Calculated properties

Within GGA-PBE, orthorhombic La3Ni4Si4 (Immm, No. 71) is found to have a conventional cell volume of 407.2 Å³, a number of formula units Z of 2 and a volume per atom of 18.51 Å³.